First-principles data

Zn<sub>2</sub>BeTe<sub>3</sub> (No. 36) was studied in r2SCAN+rVV10, where its volume of the unit cell equals 625.4 Å³ and its number of formula units Z equals 4.

Within DFT-PBEsol, AlBNP (No. 160) is found to have a volume of the unit cell (hexagonal axes) of 137.3 Å³, a number of atoms in the cell of 12 and a volume per atom of 11.44 Å³.

Within DFT-r2SCAN, SrPdZnSn<sub>2</sub> (No. 129) is found to have a volume of the unit cell of 236.6 Å³ and a number of formula units Z of 2.

Within DFT-PBE, Sn<sub>3</sub>Bi<sub>2</sub> (No. 224) is found to have a volume of the unit cell (Z = 2) of 392.5 Å³ and a volume per atom of 39.25 Å³.

Within DFT-PBEsol, YLuPt<sub>2</sub>In<sub>4</sub> (No. 38) is found to have a volume of the unit cell of 339.4 Å³ and a number of formula units Z of 2.

Within PBE+D3(BJ), Sn<sub>3</sub>MgO<sub>4</sub> (No. 38) is found to have a volume of the unit cell of 277.0 Å³ and a number of formula units Z of 2.

Within PW91, GaAlAsP (No. 24) is found to have a volume of the unit cell of 357.0 Å³ and a number of formula units Z of 4.

Zr<sub>3</sub>W(P<sub>2</sub>O<sub>7</sub>)<sub>4</sub> (No. 1) was studied in DFT-r2SCAN, where its volume of the unit cell equals 588.0 Å³ and its number of formula units Z equals 1.

LiInS2 (P-4m2) was studied in DFT-r2SCAN, where its volume of the unit cell (4 atoms) equals 90.43 Å³ and its volume per atom equals 22.61 Å³.

Within DFT-PBE, MnPdAs (No. 216) is found to have a volume of the unit cell of 214.6 Å³ and a number of atoms in the cell of 12.

Within HSE12s, VCr3 (Immm) is found to have a volume of the unit cell (Z = 2) of 91.25 Å³.

Within SevenNet-0 (machine-learned potential), cubic Rb<sub>3</sub>Bi is found to have a volume of the unit cell of 753.1 Å³ and a number of formula units Z of 4.

Within EAM (force field), PtCu2Al2 (R3m) (remark: doubtful: it relaxed to a cell whose proportions differ from the given one's by over 8%) is found to have a volume of the unit cell (hexagonal axes) of 212.1 Å³, a number of atoms in the cell of 15 and a volume per atom of 14.14 Å³.

Within r2SCAN+rVV10, Y2NiAs2 (P63/mmc) is found to have a volume of the unit cell of 204.3 Å³ and a number of atoms in the cell of 10.

Lu<sub>2</sub>BiAsO<sub>8</sub> (No. 5) was studied in r2SCAN+rVV10, where its volume of the unit cell (Z = 2) equals 286.6 Å³.

Within DFT-PBEsol, Zn2STe (P3m1) is found to have a volume of the unit cell (4 atoms) of 93.85 Å³ and a volume per atom of 23.46 Å³.